Calculated properties

## Ni₆In₂C (Fm-3m)
MS-PBEl results
unit-cell volume (36 atoms): 426.1 Å³

## Eu₅Pt₂ (C2/c)
DFT-r2SCAN results
unit-cell volume: 864.9 Å³
number of atoms in the cell: 28

## BiSbCl₈ (Immm)
DFT (LDA) results
remark: doubtful: the cells may differ in a second way, such as a distortion that only some of them made, so their differences needn't come from the stated change
unit-cell volume: 511.0 Å³
number of formula units Z: 2
volume per atom: 25.55 Å³

## Co₃IrNi₂ (P2/m)
r2SCAN+rVV10 results
unit-cell volume (Z = 1): 68.03 Å³

## Ba₃CaSn₃ (Cmcm)
DFT-r2SCAN results
unit-cell volume: 1105 Å³
number of formula units Z: 4

## 3R-TaS2 (R3m)
rVV10 results
unit-cell volume (hexagonal axes): 180.0 Å³
number of atoms in the cell: 9
volume per atom: 20.00 Å³

## TiCo₂ (I4₁/amd)
EAM (force field) results
unit-cell volume: 315.3 Å³
number of atoms in the cell: 24
volume per atom: 13.14 Å³

## chromium diiodide (Cmc2₁)
r2SCAN+D3(BJ) results
unit-cell volume (Z = 4): 401.5 Å³

## RbPt₃Al₄ (P4/mmm)
DFT-r2SCAN results
unit-cell volume: 169.4 Å³
number of atoms in the cell: 8

## K₂CaMgBi₂ (Pccm)
r2SCAN+rVV10 results
unit-cell volume: 437.9 Å³
number of formula units Z: 2

## SrGeSb₂O₈ (C2/m)
DFT-PBEsol results
unit-cell volume: 341.4 Å³
number of atoms in the cell: 24

## LuAgSe2 (P212121)
DFT-PBEsol results
unit-cell volume: 366.0 Å³
number of atoms in the cell: 16

## calcium ferrate(IV) (R-3c)
r2SCAN+U results
unit-cell volume (hexagonal axes): 321.6 Å³
number of formula units Z: 6
volume per atom: 10.72 Å³

## TiZn2Sb (P4/mmm)
r2SCAN+SOC results
unit-cell volume: 68.21 Å³
number of atoms in the cell: 4
volume per atom: 17.05 Å³

## BaNiIrAs₂ (F222)
DFT-r2SCAN results
unit-cell volume (Z = 4): 420.3 Å³

## Cu2InAlTe2Se2 (P1)
PET-OMAD-S (machine-learned potential) results
unit-cell volume: 202.8 Å³
number of atoms in the cell: 8
volume per atom: 25.35 Å³

## ThIn3 (Pm-3m)
DFT-r2SCAN results
unit-cell volume: 105.4 Å³
number of atoms in the cell: 4

## Sn₃PtS₆Se₂ (Cm)
r2SCAN+D3(BJ) results
unit-cell volume (24 atoms): 544.3 Å³
volume per atom: 22.68 Å³

## RhAl₅ (P-3m1)
PET-OMat-S (machine-learned potential) results
unit-cell volume (Z = 1): 94.61 Å³

## ThCr2Si2-type BaRh2As2 (I4/mmm)
r2SCAN+D3(BJ)+SOC results
unit-cell volume (Z = 2): 209.8 Å³

## Lu₃Y₂Ge₃ (P6₃/mcm)
DFT-r2SCAN results
unit-cell volume: 381.6 Å³
number of atoms in the cell: 16
volume per atom: 23.85 Å³

## La₅As₄Sb (I4/mmm)
SCAN+rVV10 results
unit-cell volume: 609.3 Å³
number of formula units Z: 2

## Mo₄Al (I4/m)
DFT-r2SCAN results
unit-cell volume: 154.1 Å³
number of atoms in the cell: 10

## ordered Hf₀.₇₅Ti₀.₂₅O₂ (I-42m)
DFT-PBE results
unit-cell volume: 268.4 Å³
number of atoms in the cell: 24

## Pt₄P₃N₅ (R3)
MACE-MPA-0 (machine-learned potential) results
unit-cell volume (hexagonal axes, 36 atoms): 453.1 Å³
volume per atom: 12.59 Å³

## MnZnF₄ (C2/c)
r2SCAN50 results
unit-cell volume (24 atoms): 269.5 Å³

## SrMg₂N₂ (P-3m1)
DFT (LDA) results
unit-cell volume (Z = 1): 68.75 Å³

## NbCuAl (Imma)
MACE-MPA-0 (machine-learned potential) results
unit-cell volume (Z = 4): 176.6 Å³

## SrPdSb (P-6m2)
PET-OMat-S (machine-learned potential) results
unit-cell volume (3 atoms): 83.51 Å³

## Cu₂Ni₂PdF₁₀ (P2₁/c)
r2SCAN+U results
unit-cell volume: 353.1 Å³
number of atoms in the cell: 30
volume per atom: 11.77 Å³

## Hf₆IrSb₂ (P-62m)
DFT-r2SCAN results
unit-cell volume: 189.6 Å³
number of atoms in the cell: 9
volume per atom: 21.07 Å³

## HfV₄CN₄ (R3m)
DFT-PBEsol results
unit-cell volume (hexagonal axes): 273.7 Å³
number of formula units Z: 3